Simulation summary

SrHfZrOs₃PtAl₂ [Pmmn]
functional: DFT (PBEsol)
total magnetic moment: 0.00 μB per formula unit

Ca2Pd2Sn [C2/c]
functional: r2SCAN+rVV10
total magnetic moment: 0.00 μB per formula unit

zinc rhodate [Fd3̄m]
functional: r2SCAN meta-GGA
total spin moment per formula unit: 0.00 μB

UOsGa5 [P4/mmm]
functional: PBEsol+SOC
net moment: 0.00 μB per formula unit